Computed values

At the r2SCAN+rVV10 level, LaSiTe3 (space group P21/c, monoclinic) shows a net magnetization of 0.00 μB/atom.
According to r2SCAN+rVV10, Ti2CrNaO6 (space group C2/m, monoclinic) (remark: the magnetic order is undecided) has a net magnetization of 0.30 μB/atom.